Computed values

Sr2FeTaO6 in Fm-3m was studied in r2SCAN+U, where its E_above_hull equals 7 meV/atom, its crystal density equals 6.69 g/cc and its ΔHf (incl. SOC) equals -3.014 eV/atom.

Within rev-vdW-DF2, Te in Fmmm, orthorhombic is found to have a crystal density of 6.832 g/cc and a b lattice parameter of 4.954 Å. In experiments on Te (hexagonal-rhombohedral, metallic, P3121), the density is 6.24 g/cm³.

Within HSE06+SOC, electrons in La2CuSbS5 in Ima2 is found to have a thermopower S with 1e+18 carriers/cm³ at 300 K of -573 μV K⁻¹, a thermopower S with 1e+19 carriers/cm³ at 300 K of -377 μV K⁻¹, a thermopower S with 1e+20 carriers/cm³ at 300 K of -196 μV K⁻¹ and a thermopower S with 1e+21 carriers/cm³ at 300 K of -46 μV K⁻¹.

Within r2SCAN, Co5Pd in Cmmm is found to have a resistivity × MFP, worst axis of 8.21 ×10⁻¹⁶ Ω m² and a spin polarization of the current of 48 %.

Within r2SCAN, CsF₂ in I4/mmm, tetragonal (sheared by +5.4% between the [110] and [001] axes) (remark: doubtful: the cell may not be fully relaxed; without LO-TO splitting) is found to have a top zone-centre optical mode of 323 cm⁻¹.

Within r2SCAN, Sc₂Pd₂Al in C2/c, monoclinic is found to have an ε1 at 633 nm of -6.1 and an imaginary dielectric function ε2(633 nm) of 13.

Ac₅Rh₂O₁₂ in C2/m, monoclinic was studied in r2SCAN (remark: the magnetic order is undecided), where its largest local moment equals 0.70 μ_B, its saturation magnetization equals 0.11 T, its magnitude of the spin polarisation P at the Fermi energy equals 100 % and its ferromagnetic stabilization energy relative to the lowest competing magnetic order equals -4 meV per magnetic atom.

Ba4P2O in I4/mmm was studied in r2SCAN and r2SCAN+rVV10 (remark: has imaginary modes), where its high-frequency dielectric constant equals 7.33, its refractive index n equals 2.71, its refractive index anisotropy (Δn) equals 0.093, its reflectance in the transparent region below the gap equals 0.212, its electronic polarizability αe equals 35.5 Å³ per formula unit and its highest LO frequency of the IR-active modes equals 323 cm⁻¹.

Within r2SCAN, rhombohedral KNbO₃ is found to have a powder d_eff of 16.7 pm/V, a maximum second-order NLO coefficient d for co-polarized fundamental and SH waves of 21.5 pm/V and a Miller's rule coefficient Δ of 0.288 pm/V.

Hf₃Mn in Immm, orthorhombic was studied in r2SCAN, where its calculated bandgap equals 0.00 eV.

Within r2SCAN, Ti₃NiPd₃As₄ in Pm, monoclinic is found to have a 11 component of the elastic stiffness tensor in Voigt notation of 180 GPa, a 12 component of the elastic stiffness tensor in Voigt notation of 105 GPa, a 13 component of the elastic stiffness tensor in Voigt notation of 98.0 GPa, a 22 component of the elastic stiffness tensor in Voigt notation of 196 GPa, a 23 component of the elastic stiffness tensor in Voigt notation of 119 GPa and a 33 component of the elastic stiffness tensor in Voigt notation of 255 GPa.

Within r2SCAN shifted to the HSE06 gap+SOC, ScPoI in Pmmn is found to have a calculated optical absorption onset relative to Eg of 0.56 eV, an optical absorption edge at 10 μm⁻¹ (direct transitions only) of 1.66 eV, a direct optical absorption coefficient α at λ = 589 nm of 29 per μm and a limiting efficiency of a 0.5-micrometre-thick solar cell based on the direct absorption spectrum of 11.2 %.

In₃GaP₄ in P4̄m2, tetragonal was studied in LDA (remark: without LO-TO splitting), where its top zone-centre optical mode equals 351 cm⁻¹.

Within HSE06, Na2PaS3 in C2/m is found to have a calculated bandgap of 2.23 eV.

Within r2SCAN+rVV10, chalcopyrite ZnGeSb₂ is found to have a first-order pressure coefficient of the electronic gap of 105 meV/GPa, a calculated slope of Eg versus the natural logarithm of volume of -5.83 eV, a calculated hydrostatic deformation potential of the lowest direct gap (dE/d ln V) of -5.83 eV and a bulk modulus of elasticity of 55.5 GPa.

a Te (101̄0) (P3₁21)/Sc₂Se₃ (111) (Fddd) stack was studied in r2SCAN+rVV10, where its ideal work of separation equals 0.28 J/m², its shortest distance across the interface equals 3.08 Å and its interface dipole potential step ΔV equals -0.67 eV.